Compound; Symmetry; Case; Method; Remark; Result
monoclinic Ca2B2O5 (calcium pyroborate); #14; -; r²SCAN; -; conduction-band effective mass 0.54 mₑ
orthorhombic CaAgVO4(010) surface; #62; O termination above CaAgVO2; r²SCAN; -; γ_surf 0.86 J/m^2
monoclinic SrPr2Si2S8; #9; -; r²SCAN; -; bulk modulus B_0 44 GPa
LaPdAuAl2; P4/nmm; -; r²SCAN; -; "bare conduction-electron plasma energy E_p 4.68 eV; smallest eigenvalue of the unscreened plasma frequency tensor 3.66 eV; ħω of the lowest plasmon 3.18 eV; width of the transparent window on the high-energy side of the plasmon 0.00 eV; −ε′/ε″ (633 nm) 0.45; solar absorptance α_s (opaque) 35 %"
tetragonal CuO (copper(II) oxide); #131; strained +1.5% in shear between [001] and [100]; GGA-PBEsol; -; calculated energy gap 0.00 eV
Fm-3m BaSe(100) on Fd-3m Ge(111); -; -; r2SCAN+rVV10; -; "ideal work of separation (W_sep) 0.757 J/m^2; smallest cross-interface atomic separation 2.58 Å; interfacial dipole energy -1.89 eV"
TiCoBi; F-43m; -; r²SCAN; -; "lattice vibrational free energy at 50 K 34 meV per atom; lattice vibrational free energy at 100 K 30 meV per atom; lattice vibrational free energy at 200 K 13 meV per atom; lattice vibrational free energy at 298 K -15 meV per atom; lattice vibrational free energy at 600 K -142 meV per atom; lattice vibrational free energy at 1000 K -371 meV per atom"
orthorhombic TiMn5Co6; #71; -; r²SCAN; -; electronic density of states at the Fermi level N(E_F) 0.60 per eV per atom
monoclinic Cu2SiSe3; #9; (010) biaxial strain, ε = +2.25%; MACE-MPA-0+D3(BJ) (machine-learned potential); -; atomic volume 20.8 Å3/atom
MgInVO4; C2/m; -; r2SCAN+U; -; calculated energy gap 1.48 eV
orthorhombic Ga2STe2; #44; 6 GPa; GGA-PBEsol; without LO-TO splitting; maximum zone-center phonon frequency (no LO-TO splitting) 382 cm^-1
tetragonal BaLa2Zn3; #123; -; r²SCAN; -; "C11 62.0 GPa; C12 27.6 GPa; C13 26.8 GPa; C33 63.5 GPa; C44 26.2 GPa; C66 29.6 GPa"
Pb2Hf2ZrO8; C2/m; at 20 GPa; MGGAC; -; calculated smallest valence-to-conduction band gap at the same k-point 3.322 eV
trigonal SnSi5C6; #156; -; r²SCAN; -; hole effective mass m_h* harmonically averaged over directions 0.606 mₑ
monoclinic Rb2PaF7; #15; negative charge carriers (e⁻); r2SCAN+SOC; The electrons are so heavy that they may hop rather than move in bands, which the calculation assumes; "Seebeck coefficient α for a doping density of 1e+18/cm³ at 300 K -821 μV/K; Seebeck coefficient α for a doping density of 1e+19/cm³ at 300 K -622 μV/K; Seebeck coefficient α for a doping density of 1e+20/cm³ at 300 K -424 μV/K; Seebeck coefficient α for a doping density of 1e+21/cm³ at 300 K -221 μV/K"
BaMg2AgSi; I4mm; -; r²SCAN; -; "magnitude of the Mg quadrupole coupling constant 4.39 MHz; highest zero-field quadrupole resonance frequency of the Mg nuclei 1.21 MHz; V_zz(Ag) -9.89 ×10²¹ V/m²; η_Q(Ag) 0.00; V_zz(Si) 2.35 ×10²¹ V/m²; η_Q(Si) 0.00"